rock-salt LiCl
functional: PBE
unit cell volume (Z = 4): 137.7 Å³

LaPt2P2 (P4/nmm)
functional: r2SCAN
cell volume V (10 atoms): 180.4 Å³
volume per atom: 18.04 Å³

MoAl12 (Im-3)
functional: r2SCAN
unit cell volume (26 atoms): 428.0 Å³

Zn2AsBr (P-4m2)
functional: r2SCAN
unit cell volume: 99.00 Å³
number of atoms in the cell: 4

Co3ZnSn2 (P6/mmm)
functional: r2SCAN
volume of the unit cell (Z = 1): 99.24 Å³
volume per atom: 16.54 Å³

Al7PN2Sb4 (R3m)
functional: r2SCAN
volume of the conventional unit cell (hexagonal axes, Z = 3): 933.6 Å³

BaCa(SO4)2 (P-3m1)
functional: r2SCAN
conventional cell volume: 190.7 Å³
number of formula units Z: 1

TeO2 (I41/a)
functional: r²SCAN+rVV10
volume of the conventional unit cell: 704.6 Å³
number of formula units Z: 16
volume per atom: 14.68 Å³

ordered Hf0.5Zr0.5Ta0.5Nb0.5Sn (Aem2)
functional: PET-OMAD-S (machine-learned potential)
volume of the conventional unit cell: 493.4 Å³
number of atoms in the cell: 24

Ir2PdSn4 (R-3m)
functional: r2SCAN
volume of the unit cell (hexagonal axes, Z = 3): 432.5 Å³
volume per atom: 20.60 Å³

CuGeP2 (I-42d)
functional: HSE06
cell volume V (Z = 4): 299.9 Å³
volume per atom: 18.75 Å³

Ga2Al2N3As (Pm)
functional: PET-OMAD-S (machine-learned potential)
cell volume: 106.6 Å³
number of atoms in the cell: 8

Zr3Ge3N8 (R3)
functional: PBE
cell volume (hexagonal axes, Z = 3): 577.9 Å³
volume per atom: 13.76 Å³

Cs2NaBr3 (Immm)
functional: r²SCAN+rVV10
conventional cell volume (Z = 2): 488.2 Å³

MoNbTe4 (P-6m2)
functional: rev-vdW-DF2
unit cell volume (6 atoms): 155.2 Å³

TiSiC2 (Pmn21)
functional: r2SCAN
unit cell volume (Z = 2): 93.56 Å³

ordered In0.5Al0.5N (P3m1)
functional: PBEsol
cell volume (4 atoms): 51.61 Å³

Ac2C2I (C2/c)
functional: r²SCAN+rVV10
cell volume V: 520.4 Å³
number of atoms in the cell: 20

TiRuAl2 (P4/mmm)
functional: PBEsol
unit-cell volume: 58.58 Å³
number of formula units Z: 1

Ba2LaReO6 (I4/m)
functional: r2SCAN
unit cell volume: 317.0 Å³
number of formula units Z: 2
volume per atom: 15.85 Å³

rock-salt CsF (Fm-3m)
functional: optB88-vdW
volume of the conventional unit cell: 221.5 Å³
number of atoms in the cell: 8

Ti2InN MAX phase
functional: PET-OMat-S (machine-learned potential)
volume of the conventional unit cell: 116.8 Å³
number of atoms in the cell: 8

PbSi4C5 (P3m1)
functional: PET-MAD-S 1.6 (machine-learned potential)
conventional cell volume: 118.5 Å³
number of formula units Z: 1

Ba2PdCuSb2 (P-6m2)
functional: HSE06
unit cell volume: 179.1 Å³
number of formula units Z: 1

HfTiNiSi2 (Pmc21)
functional: PBEsol
unit cell volume: 144.5 Å³
number of formula units Z: 2

TeO3 (Fd-3m)
functional: r²SCAN+rVV10
unit cell volume (Z = 16): 1001 Å³

AuCuGa2Te3Se (Cm)
functional: r2SCAN
unit cell volume (Z = 2): 436.2 Å³
volume per atom: 27.26 Å³

MgScAu2Si2 (P-6m2)
functional: PET-OMat-S (machine-learned potential)
cell volume: 106.9 Å³
number of formula units Z: 1

TiZrSi (Cmcm)
functional: PET-OMAD-S (machine-learned potential)
volume of the conventional unit cell: 208.4 Å³
number of atoms in the cell: 12

Sr7Pt7GaAlF48 (P1)
functional: r²SCAN0
conventional cell volume (64 atoms): 954.2 Å³

KRbLiVTe4 (I-4)
functional: r²SCAN+SOC
cell volume: 607.7 Å³
number of formula units Z: 2

Ni2MnIn (Fm-3m)
functional: PBE
unit cell volume: 222.8 Å³
number of atoms in the cell: 16